Crystal  Space group  Case  Functional  Remark  Result
InGaZnO₄  P2/m  complex of a H interstitial defect and an In-site vacancy, atomically ordered alloy  r²SCAN  -  binding energy Eb for V_In′′ + Hᵢ• → (V_In-Hᵢ)′ (energy released on pairing) 2.16 eV; binding energy Eb for V_In′′′ + Hᵢ• → (V_In-Hᵢ)′′ (energy released on pairing) 2.41 eV
Cd₇S₄TeSe₂  Cm  -  Stillinger-Weber (force field)  -  lowest zone-center optical phonon frequency (negative if imaginary) 48.42 1/cm
DyCd  Pm-3m  -  r²SCAN  -  mean Dy Bader volume 19.9 Å3; mean Cd Bader volume 31.6 Å3
Zr4CN3  Pmmm  -  HSE  -  bulk modulus B 264 GPa
NaTlZn₂F₆  P4/mmm  -  r²SCAN  -  mh* (ab plane) 1.1 m_e
Sr₃Fe₂RuO₉  P-3m1  -  r²SCAN+U  -  bulk modulus B 169 GPa
hexagonal YInO₃  P6₃cm  O-site vacancy, on the 6c site with fractional coordinates (0.31, 0, 0.1)  HSE  further charges may be stable  no-phonon line energy for hole trapping by the defect in charge state +1 2.86 eV; relaxation energy E_rel (hole capture, initial charge +1) 1.06 eV; average phonon energy ⟨ħω⟩ for hole trapping at a defect of charge +1 50 meV; lower bound on the HR factor for hole capture at charge +1 21.4; classical hole capture barrier from the configuration coordinate diagram (initial charge +1) 0.76 eV; emission peak energy for radiative hole capture in charge state +1 1.80 eV
CaLa₂GaN  P4/mmm  -  r²SCAN+rVV10  -  L* 75; color coordinate a* 0.00; b* 3; CIELAB chroma 3
Rh4As4Se3S  R3  -  GGA-PBEsol  -  average high-frequency dielectric constant 20.57; n_avg (long-wavelength limit, mean over directions) 4.536
K₂MoI₄Cl₂  C2/m  -  r²SCAN+U+rVV10 shifted to the HSE06 gap  -  calculated energy difference ΔE (absorption onset minus band gap) 0.18 eV; direct absorption edge (α = 10 μm⁻¹) 1.48 eV; α at 589 nm (direct transitions only) 5.3 per μm; ideal solar cell efficiency for a 0.5 μm thick absorber with direct absorption only 22.4 %
SrCaFe₂As₂F₂  P4mm  -  r²SCAN and PBEsol+U  -  electronic contribution to the dielectric constant 15.5; ionic dielectric constant 6.44; optical refractive index 3.94; Δn 2.303; below-gap reflectance 0.354; αel 27.5 Å³ per formula unit
Hf₂CdC  Cmcm  -  r²SCAN  -  enthalpy of formation -0.65 eV/atom